Computed values

We ran DFT (r2SCAN) on Hf2Co3Si (space group P63/mmc) and found that its magnetic moment is 0.00 μB per formula unit.
We ran r²SCAN+rVV10 on FePt2Ni2 (space group R3m, #160) (remark: another spin order may be lower) and found that its total magnetic moment is 5.22 μB per formula unit.